Computed values

compound; space group; method; calculated E_g^dir [eV]; calculated E_g (with SOC) [eV]
monoclinic Mg₃P₈Te₃; #11; DFT-HSE06; 1.46; 1.45